* CSi3 (space group #156): r2SCAN lowest optical phonon at the zone centre (negative if imaginary) 79.26 cm⁻¹
* Sc4BiP3 (space group #194): r2SCAN mean Bader basin volume (Sc) 11.1 Å³, mean Bader basin volume (Bi) 36.9 Å³, mean Bader basin volume (P) 27.8 Å³
* La5Ag4Sn (space group #123), +2.25% shear strain between [110] and [001]: HSE06 calculated band gap 0.0 eV
* Mo2O2(PO4)(P2O7) (space group #9): r2SCAN+U formation energy -2.2 eV per atom